r²SCAN+rVV10+SOC run on Ag8Ge (#139) finished: E_form = 0.06 eV atom⁻¹
r2SCAN run on RhF2 (#14) finished: E_form = -1.39 eV atom⁻¹
PBEsol run on V2NiCu (#123) finished: E_form = -0.05 eV atom⁻¹
r2SCAN run on shandite-type Pd3Tl2S2 finished: E_form = -0.42 eV atom⁻¹
r2SCAN run on Y2.5Zr2.5Ge3 (#193), disordered solid solution finished: E_form = -0.83 eV atom⁻¹
r2SCAN run on KLiTe (#129) finished: E_form = -1.27 eV atom⁻¹
r2SCAN run on Ni12Pt2Si7 (#174) finished: E_form = -0.51 eV atom⁻¹
PBEsol run on ordered CdSnP0.5Sb1.5 (#5) finished: E_form = 0.00 eV atom⁻¹
r2SCAN run on BaHfAs2 (#166) finished: E_form = -1.28 eV atom⁻¹
r2SCAN run on KCuO (#139) finished: E_form = -1.10 eV atom⁻¹
PBEsol run on BaSrZnTeO6 (F-43m) finished: E_form = -2.10 eV atom⁻¹
r2SCAN run on Ag8ZnAl2 (#12) finished: E_form = -0.03 eV atom⁻¹
PBEsol run on MgRh3B (#194) finished: E_form = -0.37 eV atom⁻¹
HSE06 run on NaLaAg2(BO3)2 (#14) finished: E_form = -2.08 eV atom⁻¹
r²SCAN+U run on Cs3CuO3 (P21/c) finished: E_form = -1.15 eV atom⁻¹
r2SCAN run on CuMg4O5 (#139) finished: E_form = -2.49 eV atom⁻¹